Computed values

Formula, Space group, System, Functional, Remark, Result
Mg4ZnSe5, R3m, "V(Se), Wyckoff 3a (0, 0, 0.75), at the chemical potential limit that most favors the defect", r²SCAN+rVV10 with HSE06 band edges, -, "E_f(q = +2, EF = E_VBM) -0.62 eV; E_f(q = +1, EF = E_VBM) 1.03 eV; E_f(q = 0, EF = E_VBM) 2.46 eV; E_f(q = -1, EF = E_VBM) 5.64 eV; E_f(q = -2, EF = E_VBM) 9.36 eV"
Cd2ZnTe2Se, Cmc21, "In(Cd), Δμ at the growth limit of lowest defect ΔHf", r²SCAN+rVV10 with HSE06 band edges, further charges may be stable, "E_f(q = +1, EF = E_VBM) -0.80 eV; E_f(q = -1, EF = E_VBM) 2.69 eV"
TiNb3O6, R-3, "S(O), Wyckoff position 18f (0.03, 0.21, 0.67), at the chemical potential limit most favorable to the defect", r²SCAN with HSE06 band edges, -, "E_f(q = 0, EF = E_VBM) 1.68 eV"
Ba2Ga6O11, Pnnm, "Cl(O), Wyckoff site 4g, x = 0.06, y = 0.3, z = 0, growth conditions minimizing the defect's E_form", r²SCAN with HSE06 band edges, further charges may be stable, "E_f(q = 0, EF = E_VBM) 3.04 eV; E_f(q = -1, EF = E_VBM) 7.00 eV"
MgCuAs, P4/nmm, "C on As's site, in the growth that favours it most", r²SCAN with HSE06 band edges, -, "E_f(q = 0, EF = E_VBM) 3.44 eV; E_f(q = -1, EF = E_VBM) 3.45 eV"
LaSbS2Br2, P21/c, "La(Sb), 4e site at (0.23, 0.05, 0.96), most favorable growth conditions for the defect", r²SCAN+rVV10 with HSE06 band edges, further charges may be stable, "E_f(q = +2, EF = E_VBM) -1.40 eV; E_f(q = 0, EF = E_VBM) 0.34 eV"
germanium(IV) selenide (GeSe2), Fdd2, "vanadium dopant on a Ge site, 16b (0.12 0.14 -0.02), allowed μi giving the lowest defect E_form", r²SCAN+rVV10 with HSE06 band edges, -, "E_f(q = +1, EF = E_VBM) 0.43 eV; E_f(q = 0, EF = E_VBM) 0.99 eV; E_f(q = -1, EF = E_VBM) 2.59 eV"
BiInS3, P21/m, "N on S's site, site 2e at 0.75 0.25 0.48, in the growth that favours it most", r²SCAN+rVV10 with HSE06 band edges, -, "E_f(q = +3, EF = E_VBM) 1.71 eV; E_f(q = +2, EF = E_VBM) 2.39 eV; E_f(q = +1, EF = E_VBM) 3.31 eV; E_f(q = -1, EF = E_VBM) 3.83 eV"
Zn2TeSe, P3m1, "F(Se), Δμ at the growth limit of lowest defect ΔHf", r²SCAN+rVV10 with HSE06 band edges, -, "E_f(q = +1, EF = E_VBM) 0.66 eV; E_f(q = -1, EF = E_VBM) 2.99 eV"
bixbyite yttrium(III) oxide, -, "Al(Y), Wyckoff 8a (0, 0, 0), at the chemical potential limit that most favors the defect", r²SCAN with HSE06 band edges, further charges may be stable, "E_f(q = +3, EF = E_VBM) 0.18 eV; E_f(q = +2, EF = E_VBM) 0.65 eV; E_f(q = +1, EF = E_VBM) 0.93 eV; E_f(q = 0, EF = E_VBM) 2.01 eV"
Hf3O3N2, Cmcm, "Hf vacancy, site 4c at 0 0.19 0.25, in the growth that favours it most", r²SCAN with HSE06 band edges, -, "E_f(q = +2, EF = E_VBM) 3.80 eV; E_f(q = +1, EF = E_VBM) 5.30 eV; E_f(q = 0, EF = E_VBM) 7.17 eV; E_f(q = -1, EF = E_VBM) 9.66 eV; E_f(q = -3, EF = E_VBM) 14.12 eV; E_f(q = -4, EF = E_VBM) 15.83 eV"
CdZn4S5, P3m1, "F(S), 1b site (1/3, 2/3, 0.18), under the growth conditions most favorable for the defect", r²SCAN with HSE06 band edges, -, "E_f(q = +1, EF = E_VBM) -0.79 eV; E_f(q = -1, EF = E_VBM) 1.93 eV"
arsenic(III) selenide (As2Se3), C2/m, "Br(Se), most favourable growth environment for this defect, position 4i, (x, y, z) = (0.47, 0, 0.71)", r²SCAN+rVV10 with HSE06 band edges, -, "E_f(q = +1, EF = E_VBM) 0.20 eV; E_f(q = -1, EF = E_VBM) 1.78 eV"
Ba5SrO6, C2/m, "Sr on Ba's site, site 4g at 0 0.34 0, in the growth that favours it most", r²SCAN with HSE06 band edges, -, "E_f(q = 0, EF = E_VBM) -0.05 eV"
Rb3PdH5, P4/mbm, "Cd(Rb), 4h site at (0.18, 0.68, 0.5), in equilibrium with the host's decomposition products", r²SCAN with HSE06 band edges, -, "E_f(q = +1, EF = E_VBM) -0.26 eV; E_f(q = 0, EF = E_VBM) 2.53 eV; E_f(q = -1, EF = E_VBM) 4.70 eV"
BiInTeS2, P21/m, "Bi(In), Δμ at the growth limit of lowest defect ΔHf", r²SCAN+rVV10 with HSE06 band edges, further charges may be stable, "E_f(q = +2, EF = E_VBM) -0.83 eV; E_f(q = +1, EF = E_VBM) 0.07 eV; E_f(q = 0, EF = E_VBM) 0.44 eV"
Cu2CdSiSe2S2, C2, "V(Cd), Δμ at the growth limit of lowest defect ΔHf", r²SCAN with HSE06 band edges, further charges may be stable, "E_f(q = -1, EF = E_VBM) 2.33 eV; E_f(q = -2, EF = E_VBM) 2.70 eV"
platinum(IV) fluoride (PtF4), Fdd2, "Li(i), Δμ at the growth limit of lowest defect ΔHf", r²SCAN with HSE06 band edges, -, "E_f(q = +1, EF = E_VBM) -1.32 eV; E_f(q = 0, EF = E_VBM) 1.00 eV"
dimagnesium diborate (Mg2B2O5), P-1, "Cl(O), most favourable growth environment for this defect, position 2i, (x, y, z) = (0.27, 0.72, 0.51)", r²SCAN with HSE06 band edges, -, "E_f(q = +1, EF = E_VBM) -1.11 eV; E_f(q = 0, EF = E_VBM) 3.96 eV; E_f(q = -1, EF = E_VBM) 8.27 eV"
bixbyite dysprosium(III) oxide, -, "As(Dy), Wyckoff 8a (0, 0, 0), at the chemical potential limit that most favors the defect", r²SCAN with HSE06 band edges, -, "E_f(q = +2, EF = E_VBM) -3.23 eV; E_f(q = +1, EF = E_VBM) -0.25 eV; E_f(q = 0, EF = E_VBM) 1.64 eV; E_f(q = -1, EF = E_VBM) 6.40 eV; E_f(q = -2, EF = E_VBM) 10.30 eV"
CuZn2AlSe4, I-42m, "Co(Zn), Δμ at the growth limit of lowest defect ΔHf", r²SCAN with HSE06 band edges, -, "E_f(q = 0, EF = E_VBM) -0.08 eV; E_f(q = -1, EF = E_VBM) 1.86 eV; E_f(q = -2, EF = E_VBM) 5.09 eV"
SrSiN2, P21/c, "P on Si's site, in the growth that favours it most", r²SCAN with HSE06 band edges, further charges may be stable, "E_f(q = +1, EF = E_VBM) -1.71 eV; E_f(q = -1, EF = E_VBM) 4.50 eV"
InGa7As8, F-43m, "V(As), 16e site at (0.13, 0.13, 0.13), most favorable growth conditions for the defect", r²SCAN with HSE06 band edges, further charges may be stable, "E_f(q = +1, EF = E_VBM) 1.37 eV"
wurtzite AlN, P63mc, "O on N's site, in the growth that favours it most", r²SCAN with HSE06 band edges, further charges may be stable, "E_f(q = +1, EF = E_VBM) -2.86 eV; E_f(q = -1, EF = E_VBM) 7.71 eV; E_f(q = -2, EF = E_VBM) 13.71 eV"